Simulation summary

| Formula | Space group | Method | Surface ionisation energy by G0W0 [eV] | Surface electron affinity by G0W0 at the most stable face [eV] |
|---|---|---|---|---|
| Bi<sub>2</sub>AsS<sub>2</sub> (20-1) | C2/m | band alignment in G0W0 (on r²SCAN's bands) | 4.65 | 3.89 |